DFT results

La2ScAl3 [R-3m] / r2SCAN / real part of the dielectric constant at a wavelength of 633 nm: -6.2 / imaginary permittivity ε″ at 633 nm: 22
C7H5KO5S [P-1] / r2SCAN+rVV10 / C11: 32.6 GPa / C12: 10.9 GPa / C13: 18.6 GPa / C22: 40.7 GPa / C23: 23.7 GPa / C33: 75.3 GPa